Simulation summary

cubic Ca₃ZnTe₄ [No. 215], wavelength: 355, thickness: 2000, diameter: 80, bias: 5, gap: HSE06, bands: semilocal, shift: 0.76
functional: a photodiode's simulation (drift-diffusion from r2SCAN+rVV10 and HSE06, with an input set by hand)
remark: with an input set by hand
QE at 355 nm: 100 %